First-principles data

Crystal  Symmetry  Method  Remark  Result
Cs2CuMnI5Cl  Fmm2  GGA-PBEsol  another spin order may be lower  magnetic moment 4.0 μB/formula unit
RbTlO(CO3)  Pm  r²SCAN  -  net magnetic moment 0.00 μB per formula unit
Mn5GeO12  Cmmm  r²SCAN+U  -  net magnetic moment 0.00 μB/formula unit
rhombohedral Li2WReO6  R3  r²SCAN  -  total magnetic moment 0.00 μB/formula unit
CaY2HfSe6  C2/m  r²SCAN+rVV10  -  magnetic moment 0.00 μB per formula unit
Co2GeTe5  Pnma  r²SCAN+rVV10  -  magnetic moment per formula unit 0.00 μB
tetragonal KBa2BiO  P4/mmm  r²SCAN+rVV10  -  magnetic moment per formula unit 0.00 μB
cubic LiNi3H4  Pm-3m  GGA-PBE  -  magnetic moment 0.00 μB/formula unit